Calculated properties

Calculations on PrAg8Al4 in I4/mmm with r²SCAN yield a formation energy of -0.22 eV/atom.
With r2SCAN+rVV10, we obtain for Y2ScZrBi4 in P2/m a formation energy of -0.86 eV/atom.
With BLYP, we obtain for Sn2Ge3C in P3m1 (remark: doubtful: it includes the strain energy of another functional's geometry) a formation energy of 0.46 eV/atom.
Calculations on MgGa2GeN4 in I-42m with HSE06 yield a formation energy of -0.57 eV/atom.
With PBEsol, we obtain for Ru2CoPt4Ti in P4/mmm (remark: not the ground state) a formation energy of -0.33 eV/atom.
With r2SCAN+U, we obtain for Fe7RuO12 in R3 a formation energy of -1.59 eV/atom.
Calculations on Ba4Rh2AuZn in P-6m2 with vdW-DF3-opt1 yield a formation energy of -0.34 eV/atom.
With r²SCAN, we obtain for AgPt(PO4)2 in P-1 a formation energy of -1.47 eV/atom.
Calculations on NaBa4F10 in C2/m with r²SCAN yield a formation energy of -3.73 eV/atom.
Calculations on Mg2PdZn in Cmcm with r²SCAN yield a formation energy of -0.47 eV/atom.
With r2SCAN+rVV10, we obtain for Hf5Al2C3 in R-3m a formation energy of -0.87 eV/atom.
Calculations on paraelectric SbSI with optB86b-vdW yield a formation energy of -0.36 eV/atom. Measurements on SbSI (phase not stated) find a formation enthalpy of -25.4 kcal/mol, or -0.367 eV/atom (vapour pressure measurement).
Calculations on BaBiF6 in C2/m with PET-MAD-S 1.6 (machine-learned potential) (remark: doubtful: it includes the strain energy of another functional's geometry) yield a formation energy of -2.98 eV/atom.
Calculations on HfTa2Ge in P4_2/n with r2SCAN+rVV10 yield a formation energy of -0.42 eV/atom.
Calculations on Zn5AlV5O17(CO4) in P1 with r2SCANh yield a formation energy of -2.18 eV/atom.
Calculations on RaBa in Cmcm with r²SCAN yield a formation energy of 0.05 eV/atom.
Calculations on ordered Sb2S0.5Se2.5 in C2/m with HSE06 (remark: doubtful: it includes the strain energy of another functional's geometry) yield a formation energy of -0.18 eV/atom.
With r²SCAN, we obtain for Nb3Mo4 in R-3m a formation energy of -0.13 eV/atom.
Calculations on Ba2GaSbO6 in Fm-3m with r²SCAN yield a formation energy of -2.42 eV/atom.
With r²SCAN, we obtain for Co4N in Pm-3m a formation energy of 0.09 eV/atom.
With r²SCAN, we obtain for La5ScMg6 in Cmmm a formation energy of -0.09 eV/atom.
Calculations on SrIrCu3 in Cmcm with r²SCAN yield a formation energy of -0.03 eV/atom.
With PET-OMat-S (machine-learned potential), we obtain for La3YGePTe2 in Pm a formation energy of -1.46 eV/atom.
Calculations on LuP3O9 in Cc with r²SCAN yield a formation energy of -2.71 eV/atom.
With r²SCAN, we obtain for CaPd7Sb2 in I4/mmm a formation energy of -0.48 eV/atom.
With r²SCAN, we obtain for PbIr4S8 in C2 a formation energy of -0.56 eV/atom.
With r²SCAN, we obtain for Nb3C2N in P63/mmc a formation energy of -0.80 eV/atom.
With HSE06, we obtain for Gd2ZrO5 in P2_1/c a formation energy of -3.56 eV/atom.
With r2SCAN+U, we obtain for FeTa2O6 in P4_2/mnm a formation energy of -2.87 eV/atom.
Calculations on TiNiCl6 in P-31m with vdW-DF-cx yield a formation energy of -1.58 eV/atom.
With r2SCAN+rVV10, we obtain for Ba2MnGaS5 in Cmc2_1 a formation energy of -1.58 eV/atom.
With PET-OMat-S (machine-learned potential), we obtain for YScGa2N4 in P4/mmm a formation energy of -0.77 eV/atom.